DFT-r2SCAN predicts that RbNaCdF6 in No. 149 (+4.5% [11-20]/[0001] shear strain) has a density of states within about 0.2 eV of the Fermi level of 1.217 states/eV per atom, an energy relative to the unstrained cell of 1.303 meV/atom and a shear stress of 0.475 GPa.